With r²SCAN+rVV10, we obtain for pyrochlore PbTiO3 a volume of the unit cell of 1066 Å³ and a number of atoms in the cell of 80.

With MEAM (force field), we obtain for CoPd (space group P-6m2, #187) a volume of the unit cell (Z = 1) of 26.32 Å³.

With GGA-PBEsol, we obtain for In3AlAsSb3 (space group Pm, #6) a volume of the unit cell (8 atoms) of 252.1 Å³.

With r²SCAN+rVV10, we obtain for CaHgSi (space group P6_3/mmc, #194) a volume of the unit cell of 138.1 Å³ and a number of formula units Z of 2.

Calculations on BaGa2SiN4 (space group I-42m) with PET-MAD-S 1.6 (machine-learned potential) yield a volume of the unit cell (16 atoms) of 206.8 Å³ and a volume per atom of 12.93 Å³.

With GGA-PBE, we obtain for TiWO5 (space group I4mm, #107) a volume of the unit cell of 248.8 Å³ and a number of atoms in the cell of 14.

With r²SCAN, we obtain for Ni2Rh3Hg2Zn3Al (space group I4mm, #107) a volume of the unit cell of 312.2 Å³, a number of formula units Z of 2 and a volume per atom of 14.19 Å³.

Calculations on MoNiSi4 (space group R-3m, #166) with GGA-PBEsol yield a volume of the unit cell (hexagonal axes) of 255.9 Å³, a number of atoms in the cell of 18 and a volume per atom of 14.22 Å³.

With PET-MAD-S 1.6 (machine-learned potential), we obtain for Sb2GaP2As (space group I-4m2, #119) a volume of the unit cell (Z = 2) of 315.7 Å³.

With r²SCAN+rVV10, we obtain for TlZr3F13 (space group P-3m1, #164) a volume of the unit cell (Z = 2) of 486.5 Å³.

With r²SCAN, we obtain for YZrPd4Al2 (space group P-6m2, #187) a volume of the unit cell of 143.1 Å³, a number of formula units Z of 1 and a volume per atom of 17.89 Å³.

Calculations on LiBiZr2S6 (space group Pmm2, #25) with LDA yield a volume of the unit cell (Z = 1) of 249.4 Å³.

With GGA-PBE, we obtain for TiZrSi2O8 (space group I-4, #82) a volume of the unit cell of 230.4 Å³, a number of formula units Z of 2 and a volume per atom of 9.599 Å³.

With r²SCAN, we obtain for rock-salt HfN (space group Fm-3m, #225) a volume of the unit cell (8 atoms) of 92.94 Å³ and a volume per atom of 11.62 Å³.

Calculations on HfGeO4 (space group Cmmm, #65) with HSE yield a volume of the unit cell of 130.1 Å³ and a number of formula units Z of 2.

Calculations on FeGaSn (space group Pmmm, #47) with LDA (remark: not the ground state; doubtful) yield a volume of the unit cell of 48.56 Å³ and a number of formula units Z of 1.